Q: What does r2SCAN+rVV10 give for glassy Hf0.59Al0.41O0.735N0.706 (remark: a learned potential made the glass)?
A: The harmonic heat capacity (100 K) is 0.120 J/(g K), the harmonic heat capacity (150 K) is 0.184 J/(g K), the harmonic heat capacity (200 K) is 0.238 J/(g K), the harmonic heat capacity (250 K) is 0.281 J/(g K), the harmonic heat capacity (300 K) is 0.314 J/(g K) and the harmonic heat capacity (400 K) is 0.358 J/(g K).

Task: estimate the r2SCAN+rVV10 result for glassy Ge20Sb7Te23S50 (remark: a learned potential made the glass).
Answer: harmonic heat capacity (500 K) 0.352 J/(g K) and harmonic heat capacity (600 K) 0.356 J/(g K)

Q: What does r2SCAN meta-GGA give for amorphous Mo38Si31W18Ni13 (remark: a learned potential made the glass)?
A: The harmonic heat capacity (500 K) is 0.279 J/(g K) and the harmonic heat capacity (600 K) is 0.282 J/(g K).

Task: estimate the r2SCAN+rVV10 result for glassy 51Al2O3·33La2O3·16Ta2O5 (remark: a learned potential made the glass).
Answer: harmonic heat capacity (100 K) 0.170 J/(g K), harmonic heat capacity (150 K) 0.255 J/(g K), harmonic heat capacity (200 K) 0.323 J/(g K), harmonic heat capacity (250 K) 0.376 J/(g K), harmonic heat capacity (300 K) 0.417 J/(g K) and harmonic heat capacity (400 K) 0.471 J/(g K)

Task: estimate the r2SCAN+rVV10 result for glassy 61.5SiO2·19.2B2O3·9Al2O3·10.3SrO (remark: a learned potential made the glass).
Answer: harmonic heat capacity (500 K) 0.949 J/(g K) and harmonic heat capacity (600 K) 1.01 J/(g K)

Task: estimate the r2SCAN+rVV10 result for glassy Si0.66Ca0.21Y0.13O1.07N0.437 (remark: a learned potential made the glass).
Answer: harmonic heat capacity (100 K) 0.237 J/(g K), harmonic heat capacity (150 K) 0.373 J/(g K), harmonic heat capacity (200 K) 0.485 J/(g K), harmonic heat capacity (250 K) 0.576 J/(g K), harmonic heat capacity (300 K) 0.650 J/(g K) and harmonic heat capacity (400 K) 0.758 J/(g K)

Task: estimate the r2SCAN+rVV10 result for glassy 19.5Ga2O3·37.6SnO2·14.8In2O3·28.2ZnO (remark: a learned potential made the glass).
Answer: harmonic heat capacity (100 K) 0.181 J/(g K), harmonic heat capacity (150 K) 0.266 J/(g K), harmonic heat capacity (200 K) 0.331 J/(g K), harmonic heat capacity (250 K) 0.379 J/(g K), harmonic heat capacity (300 K) 0.414 J/(g K) and harmonic heat capacity (400 K) 0.459 J/(g K)

Q: What does r2SCAN+rVV10 give for glassy C75H25 (at.%, 2.478 g/cm3) (remark: a learned potential made the glass)?
A: The harmonic heat capacity (100 K) is 0.0981 J/(g K), the harmonic heat capacity (150 K) is 0.235 J/(g K), the harmonic heat capacity (200 K) is 0.403 J/(g K), the harmonic heat capacity (250 K) is 0.587 J/(g K), the harmonic heat capacity (300 K) is 0.774 J/(g K) and the harmonic heat capacity (400 K) is 1.12 J/(g K).

Q: What does r2SCAN+rVV10 give for glassy Si0.88Ca0.12O0.734N0.764 (remark: a learned potential made the glass)?
A: The harmonic heat capacity (500 K) is 0.943 J/(g K) and the harmonic heat capacity (600 K) is 1.01 J/(g K).

Q: What does r2SCAN meta-GGA give for glassy Fe57Si11B32 (remark: a learned potential made the glass)?
A: The harmonic heat capacity (500 K) is 0.597 J/(g K) and the harmonic heat capacity (600 K) is 0.612 J/(g K).

Q: What does r2SCAN meta-GGA give for melt-quenched amorphous Fe68Nb16Si16 (remark: a learned potential made the glass; some cells are partly ordered)?
A: The harmonic heat capacity (500 K) is 0.420 J/(g K) and the harmonic heat capacity (600 K) is 0.424 J/(g K).

Q: What does r2SCAN+rVV10 give for amorphous Si56Al30B14 oxide (remark: a learned potential made the glass)?
A: The harmonic heat capacity (500 K) is 1.01 J/(g K) and the harmonic heat capacity (600 K) is 1.07 J/(g K).

Task: estimate the r2SCAN+rVV10 result for glassy 74.2HfO2·15.1Al2O3·10.7Ta2O5 (remark: a learned potential made the glass).
Answer: harmonic heat capacity (100 K) 0.124 J/(g K), harmonic heat capacity (150 K) 0.188 J/(g K), harmonic heat capacity (200 K) 0.240 J/(g K), harmonic heat capacity (250 K) 0.280 J/(g K), harmonic heat capacity (300 K) 0.310 J/(g K) and harmonic heat capacity (400 K) 0.350 J/(g K)

Task: estimate the r2SCAN+rVV10 result for glassy Hf0.68Lu0.32O0.736N0.736 (remark: a learned potential made the glass).
Answer: harmonic heat capacity (500 K) 0.278 J/(g K) and harmonic heat capacity (600 K) 0.287 J/(g K)

Task: estimate the r2SCAN meta-GGA result for amorphous W68Y20Al12 (remark: a learned potential made the glass; the alloy has partly unmixed).
Answer: harmonic heat capacity (500 K) 0.168 J/(g K) and harmonic heat capacity (600 K) 0.169 J/(g K)

Task: estimate the r2SCAN+rVV10 result for glassy 54.5HfO2·40.8ZrO2·4.7La2O3 (remark: a learned potential made the glass).
Answer: harmonic heat capacity (500 K) 0.385 J/(g K) and harmonic heat capacity (600 K) 0.397 J/(g K)

Task: estimate the r2SCAN+rVV10 result for glassy 58SiO2·42CaO (remark: a learned potential made the glass).
Answer: harmonic heat capacity (500 K) 0.913 J/(g K) and harmonic heat capacity (600 K) 0.960 J/(g K)

Q: What does r2SCAN+rVV10 give for glassy 44.9Ta2O5·24.6HfO2·15.9GeO2·14.5SiO2 (remark: a learned potential made the glass)?
A: The harmonic heat capacity (100 K) is 0.135 J/(g K), the harmonic heat capacity (150 K) is 0.198 J/(g K), the harmonic heat capacity (200 K) is 0.247 J/(g K), the harmonic heat capacity (250 K) is 0.284 J/(g K), the harmonic heat capacity (300 K) is 0.314 J/(g K) and the harmonic heat capacity (400 K) is 0.353 J/(g K).

Q: What does r2SCAN+rVV10 give for glassy 68.1Al2O3·31.9SiO2 (remark: a learned potential made the glass)?
A: The harmonic heat capacity (500 K) is 1.01 J/(g K) and the harmonic heat capacity (600 K) is 1.06 J/(g K).

Task: estimate the r2SCAN+rVV10 result for glassy Sb29Se71.
Answer: harmonic heat capacity (500 K) 0.269 J/(g K) and harmonic heat capacity (600 K) 0.270 J/(g K)

Task: estimate the r2SCAN+rVV10 result for amorphous Hf48La29Al23 oxide (remark: a learned potential made the glass).
Answer: harmonic heat capacity (500 K) 0.381 J/(g K) and harmonic heat capacity (600 K) 0.394 J/(g K)

Q: What does r2SCAN+rVV10 give for glassy Ge11Si10As17Se62 (remark: a learned potential made the glass)?
A: The harmonic heat capacity (100 K) is 0.219 J/(g K), the harmonic heat capacity (150 K) is 0.267 J/(g K), the harmonic heat capacity (200 K) is 0.294 J/(g K), the harmonic heat capacity (250 K) is 0.309 J/(g K), the harmonic heat capacity (300 K) is 0.319 J/(g K) and the harmonic heat capacity (400 K) is 0.329 J/(g K).

Task: estimate the r2SCAN+rVV10 result for glassy 65.8SiO2·21.5Al2O3·12.8P2O5 (remark: a learned potential made the glass).
Answer: harmonic heat capacity (100 K) 0.265 J/(g K), harmonic heat capacity (150 K) 0.417 J/(g K), harmonic heat capacity (200 K) 0.547 J/(g K), harmonic heat capacity (250 K) 0.655 J/(g K), harmonic heat capacity (300 K) 0.745 J/(g K) and harmonic heat capacity (400 K) 0.881 J/(g K)

Task: estimate the r2SCAN+rVV10 result for glassy 34.6HfO2·32.4ZrO2·11.7La2O3·21.2TiO2 (remark: a learned potential made the glass).
Answer: harmonic heat capacity (100 K) 0.154 J/(g K), harmonic heat capacity (150 K) 0.232 J/(g K), harmonic heat capacity (200 K) 0.292 J/(g K), harmonic heat capacity (250 K) 0.336 J/(g K), harmonic heat capacity (300 K) 0.368 J/(g K) and harmonic heat capacity (400 K) 0.409 J/(g K)